r2SCAN gives RaYb2F8 (C2/m) a distance to the valence top of the other spin of 0.94 eV.